Calculated properties

We ran DFT (PBEsol) on Ge$_{4}$Si in C2/m and found that its volume of the unit cell is 446.6 Å³ and its number of formula units Z is 4.

When ZnHgCdMgS$_{4}$ in I$\bar{4}$ is calculated with MACE-MPA-0 (machine-learned potential), the volume of the unit cell (16 atoms) is 383.5 Å³.

When Cd2SSe in P4/mmm is calculated with DFT (PBEsol), the volume of the unit cell is 84.36 Å³ and the number of formula units Z is 1.

We ran r2SCAN meta-GGA on Al$_{8}$Pd$_{4}$Sr in I4/mmm and found that its volume of the unit cell (Z = 2) is 429.3 Å³.

When Pd$_{2}$VTiSi$_{4}$ in P4/mmm is calculated with DFT (PBEsol), the volume of the unit cell is 107.5 Å³ and the number of formula units Z is 1.

When CoZnAg$_{2}$TeO$_{6}$ in C2 is calculated with MACE-MPA-0 (machine-learned potential), the volume of the unit cell (22 atoms) is 324.8 Å³ and the volume per atom is 14.76 Å³.

We ran r2SCAN meta-GGA on Ag$_{3}$Rb$_{2}$FrAs$_{2}$ in R$\bar{3}$m and found that its volume of the unit cell (hexagonal axes, Z = 3) is 751.1 Å³.

When CuIrNd$_{2}$ in P2$_{1}$/m is calculated with r2SCAN meta-GGA, the volume of the unit cell (Z = 2) is 186.1 Å³.

When cubic Rb$_{2}$GeF$_{6}$ in Fm$\bar{3}$m is calculated with DFT (PBEsol), the volume of the unit cell is 621.3 Å³ and the number of formula units Z is 4.

When Pb2Zn2S3Te in Amm2 is calculated with HSE06 hybrid DFT, the volume of the unit cell is 448.8 Å³, the number of formula units Z is 2 and the volume per atom is 28.05 Å³.

When WVZr$_{2}$ in R$\bar{3}$m is calculated with MACE-MPA-0 (machine-learned potential), the volume of the unit cell (hexagonal axes, 12 atoms) is 224.3 Å³.

When C54 TiGe$_{2}$ is calculated with r2SCAN meta-GGA, the volume of the unit cell (24 atoms) is 380.2 Å³ and the volume per atom is 15.84 Å³.

We ran PET-OMAD-S (machine-learned potential) on wurtzite InN in P63mc and found that its volume of the unit cell (4 atoms) is 62.12 Å³.

We ran PET-OMAD-S (machine-learned potential) on B1 TaC and found that its volume of the unit cell (Z = 4) is 87.53 Å³ and its volume per atom is 10.94 Å³.

When Mn$_{3}$YB$_{2}$ in P6/mmm is calculated with r2SCAN meta-GGA, the volume of the unit cell (6 atoms) is 73.62 Å³.

When Fe$_{2}$SeTe in P$\bar{6}$m2 is calculated with DFT (PBE), the volume of the unit cell (4 atoms) is 70.42 Å³.